Cs2VIBr5 in I4mm was studied in r2SCAN+U+rVV10, where its V quadrupolar coupling magnitude equals 10.7 MHz, its highest ν_NQR(V) equals 2.29 MHz, its EFG tensor eigenvalue Vzz for I equals 42.5 ×10²¹ V/m², its asymmetry parameter of the electric field gradient at I equals 0.21, its I quadrupolar coupling magnitude equals 707 MHz and its highest ν_NQR(I) equals 210 MHz. Pt3SrGe in I4mm, #107 was studied in DFT (r2SCAN), where its Ge quadrupolar coupling magnitude equals 46.7 MHz and its highest ν_NQR(Ge) equals 7.78 MHz. Within r2SCAN+U, RuCu2Sr3O9 in P-3m1, #164 is found to have a Ru quadrupolar coupling magnitude of 9.35 MHz and a highest ν_NQR(Ru) of 2.81 MHz. Within DFT (r2SCAN), IrMgNaO4 in Imma, #74 is found to have a Mg quadrupolar coupling magnitude of 6.71 MHz and a highest ν_NQR(Mg) of 1.94 MHz. Within DFT (r2SCAN), NpPtCaO6 in P-31c, #163 is found to have an O quadrupolar coupling magnitude of 6.75 MHz and a highest ν_NQR(O) of 1.95 MHz. Within DFT (r2SCAN), CoMn2Ge in P4/mmm, #123 is found to have a Co quadrupolar coupling magnitude of 22.6 MHz, a highest ν_NQR(Co) of 4.84 MHz, an EFG tensor eigenvalue Vzz for Ge of 0.31 ×10²¹ V/m², an asymmetry parameter of the electric field gradient at Ge of 0.00, a Ge quadrupolar coupling magnitude of 1.47 MHz and a highest ν_NQR(Ge) of 0.245 MHz. BiAgFr2 in Cmcm, #63 was studied in r2SCAN+rVV10, where its Bi quadrupolar coupling magnitude equals 233 MHz and its highest ν_NQR(Bi) equals 36.9 MHz. Within DFT (r2SCAN), SnLa4CSb in Cmcm, #63 is found to have a Sb quadrupolar coupling magnitude of 87.2 MHz and a highest ν_NQR(Sb) of 24.2 MHz.